Calculated properties

(001) NpAsS surface (P2$_{1}$/m), top layer S, then Np | r2SCAN meta-GGA | outer atoms move out from slab middle (S) 0.07 Å
La3Ag2In4 (C2/m), (20-1) surface, ending in half a plane of La over Ag | r2SCAN meta-GGA | outer atoms move out from slab middle (La) -0.19 Å
(110) ordered SnTe$_{0.75}$Se$_{0.25}$ surface (Cmmm), top layer a half layer of TeSe, then 2 Sn | r²SCAN+rVV10 | outer atoms move out from slab middle (Se) -0.20 Å | outer atoms move out from slab middle (Te) 0.09 Å
(110) Cs$_{2}$SiAs$_{2}$ surface (Ibam), top layer Cs, then As | r²SCAN+rVV10 (remark: The ionisation energy lies outside the usual range, so it may be wrong) | outer atoms move out from slab middle (Cs) -0.12 Å